Calculated properties

LaIrSiO (No. 129); r2SCAN; G: 55 GPa; Young modulus: 140 GPa